Within r2SCAN, tetragonal CuO12Sr4W2Zn (P4/m, No. 83) is found to have a cell volume V of 248.4 Å³ and a number of formula units Z of 1. malayaite (CaO5SiSn) was studied in r2SCAN+rVV10, where its cell volume V equals 387.8 Å³, its number of formula units Z equals 4 and its volume per atom equals 12.12 Å³. Within PBE, monoclinic AsCd8P5Rb2 (P2/m, No. 10) is found to have a unit-cell volume of 422.3 Å³ and a number of formula units Z of 1. BeSnZnSe3 (P3m1) was studied in PBEsol, where its unit cell volume (6 atoms) equals 142.4 Å³. Within MACE-MPA-0 (machine-learned potential), monoclinic Ba2La2O2S3 (C2/m, No. 12) is found to have a unit cell volume of 470.3 Å³ and a number of atoms in the cell of 18. tetragonal O8PbTi3 (P-421m, No. 113) was studied in r2SCAN+rVV10, where its conventional cell volume (24 atoms) equals 268.3 Å³ and its volume per atom equals 11.18 Å³. monoclinic AgAl2LiSeTe3 (Cm, No. 8) was studied in HSE06, where its unit cell volume equals 454.8 Å³, its number of atoms in the cell equals 16 and its volume per atom equals 28.42 Å³. Within r2SCAN+U, MgFe4(PO4)4 (P-1) is found to have a unit cell volume (25 atoms) of 357.2 Å³. rhombohedral GaLuO3 (R-3c, No. 167) was studied in PBEsol, where its volume of the conventional unit cell (hexagonal axes) equals 321.2 Å³ and its number of atoms in the cell equals 30. tetragonal Li5MnN4 (P-4m2, No. 115) was studied in r2SCAN, where its conventional cell volume (Z = 2) equals 196.0 Å³. Within r2SCAN, BaCuTeF (P4/nmm) is found to have a volume of the unit cell of 184.1 Å³ and a number of formula units Z of 2. AgMnP (P-62m) was studied in PBEsol, where its unit cell volume (Z = 3) equals 134.9 Å³.